Calculated properties

[HSE06 with spin–orbit coupling] SiGe (Ge fraction 0.875)/In0.1875Al0.625Ga0.1875As interface, (110) orientation, at the in-plane lattice constant of Ge (remark: this method failed a lab check: barrier for electrons): E_c(second layer) - E_c(first layer) = 0.211 eV
[HSE06 with spin–orbit coupling] AlAsSb (Sb fraction 0.3125)/InAlAs (In fraction 0.25) interface, (001) orientation, at the in-plane lattice constant of InP: E_c(second layer) - E_c(first layer) = 0.003 eV, E_v(first layer) - E_v(second layer) = 0.227 eV, calculated band gap of the first layer = 1.523 eV, calculated band gap of the second layer = 1.753 eV